MgRuCuSi (F-43m) by PBEsol => ρ(300 K) 15.4 μΩ cm
tetragonal Ta$_5$Ge$_3$ (#140) by r²SCAN => ρ(300 K) 33.0 μΩ cm [observed: resistivity = 159.9 μΩ cm (α, 298 K)]
cubic Zr$_3$Al$_3$C (#227) by PBEsol => ρ(300 K) 144.8 μΩ cm
NbW2Mo (Fm-3m) by PBEsol => ρ(300 K) 5.1 μΩ cm
Ir2CoAl3 (P-3m1) by r²SCAN => ρ(300 K) 4.1 μΩ cm
tetragonal Ca$_2$YAg$_3$ (#123) by r²SCAN => ρ(300 K) 18.0 μΩ cm
hexagonal Sr$_2$PtCuAs$_2$ (#187) by PBEsol (remark: doubtful) => ρ(300 K) 42.8 μΩ cm
Hf$_2$SnC MAX phase by r²SCAN => ρ(300 K) 15.0 μΩ cm
tetragonal CaLa$_2$InN (#123), lattice fixed to that of SrLa$_2$InN by r²SCAN (remark: doubtful) => ρ(300 K) 98.0 μΩ cm
cubic ScZr$_3$N$_4$ (#221) by r²SCAN => ρ(300 K) 12.7 μΩ cm
trigonal Zr$_4$Ge$_2$CN (#164) by PBEsol => ρ(300 K) 23.8 μΩ cm
hexagonal MgNb$_3$S$_6$ (#182) by r²SCAN => ρ(300 K) 80.0 μΩ cm
tetragonal CaRhNiGa$_2$ (#119) by PBEsol => ρ(300 K) 16.6 μΩ cm
monoclinic TiSiTa$_2$C$_4$ (#10) by PBEsol => ρ(300 K) 19.8 μΩ cm
orthorhombic HfZrSi$_2$ (#38), lattice fixed to that of HfZrGa$_2$ by r²SCAN => ρ(300 K) 21.2 μΩ cm
orthorhombic Ba$_3$Pd$_2$Zn$_2$ (#71) by r²SCAN => ρ(300 K) 57.0 μΩ cm
hexagonal GaZr$_3$N$_2$ (#194) by r²SCAN => ρ(300 K) 68.0 μΩ cm
hexagonal Ta$_2$P$_3$ (#187), lattice fixed to that of Mo$_2$P$_3$ by PBEsol => ρ(300 K) 48.2 μΩ cm
NaCl-type HfC by PBEsol + SOC => ρ(300 K) 15.0 μΩ cm [observed: resistivity = 37 μΩ cm (cubic (A1))]
tetragonal Pt$_5$InAs (#123) by r²SCAN => ρ(300 K) 15.2 μΩ cm
hexagonal ScTiB$_4$ (#191), superlattice period 1 + 1 by r²SCAN (remark: doubtful: two programs disagree under PBEsol) => ρ(300 K) 7.1 μΩ cm
La2Mg4RuAg (Amm2) by r²SCAN => ρ(300 K) 57.0 μΩ cm
rhombohedral RhPt (#166) by PBEsol => ρ(300 K) 6.8 μΩ cm
rhombohedral PtNiSi$_4$ (#166) by r²SCAN => ρ(300 K) 19.3 μΩ cm